r2SCAN shifted to the HSE06 gap predicts that YTiIrO6 (C2/c) has a calculated onset above band gap of 0.12 eV, an onset of direct absorption at 10 per μm of 1.72 eV and an efficiency of an ideal solar cell 0.5 μm thick by direct absorption of 25.3 %.

r2SCAN shifted to the HSE06 gap gives HfLi2S3 (C2/c, monoclinic) a calculated onset above band gap of 0.66 eV, an onset of direct absorption at 10 per μm of 3.25 eV, a direct absorption at 589 nm of 0.00 per μm and an efficiency of an ideal solar cell 0.5 μm thick by direct absorption of 6.1 %.

r2SCAN+rVV10 shifted to the HSE06 gap predicts that SnZnRb2Br6 (R-3, rhombohedral) has a calculated onset above band gap of 0.73 eV, an onset of direct absorption at 10 per μm of 2.86 eV, a direct absorption at 589 nm of 0.00 per μm and an efficiency of an ideal solar cell 0.5 μm thick by direct absorption of 4.6 %.

r2SCAN shifted to the HSE06 gap predicts that Zn2YLaAs2O2 (P4mm, tetragonal) has a calculated onset above band gap of 0.61 eV, an onset of direct absorption at 10 per μm of 3.01 eV, a direct absorption at 589 nm of 0.93 per μm and an efficiency of an ideal solar cell 0.5 μm thick by direct absorption of 15.7 %.